Calculated properties

[DFT (PBEsol)] RuSn₅Pb₃ (P-62m): unit-cell volume = 232.1 Å³, number of formula units Z = 1
[DFT (PBEsol)] Mo₅Al (P2/m): unit cell volume (6 atoms) = 90.90 Å³
[r2SCAN+rVV10] In₂₄MoAs₇Te₂₄ (Cm): unit cell volume = 3696 Å³, number of formula units Z = 2
[HSE06 hybrid DFT] Cd₂OS (Cmc2₁): cell volume = 305.3 Å³, number of formula units Z = 4